Task: estimate the r²SCAN result for ScIrO₄ (P2₁/c).
Answer: Sc-projected mean phonon frequency 255 1/cm, Ir-projected mean phonon frequency 198 1/cm and O-projected mean phonon frequency 457 1/cm

Task: estimate the r²SCAN result for Mg₁₅Si (P6̄m2).
Answer: Mg-projected mean phonon frequency 184 1/cm and Si-projected mean phonon frequency 120 1/cm